Calculated properties

PET-OMat-S (machine-learned potential) predicts that Ti5Ru4Zn (P4/mmm) has a unit cell volume (10 atoms) of 148.1 Å³ and a volume per atom of 14.81 Å³. rev-vdW-DF2 predicts that O3SiSn (Cmcm) has a unit cell volume of 229.1 Å³ and a number of formula units Z of 4. TPSSh predicts that Pb2SSnTe2 (P3m1) has a unit cell volume (6 atoms) of 185.9 Å³ and a volume per atom of 30.99 Å³. r2SCAN+rVV10 predicts that KPb31Se32 (Pm-3m) has a unit cell volume of 1849 Å³ and a number of atoms in the cell of 64. DFT-PBEsol gives Al2Mo3W2 (R-3m) a unit cell volume (hexagonal axes, 21 atoms) of 320.3 Å³. DFT-HSE06 gives Sc3GaAl4N8 (Cm) a unit cell volume of 380.2 Å³ and a number of formula units Z of 2. revPBE gives Sb (Im-3m) a unit cell volume (2 atoms) of 54.77 Å³. r2SCAN+D3(BJ) predicts that CuSnO2 (P4mm) has a unit cell volume (Z = 1) of 63.58 Å³.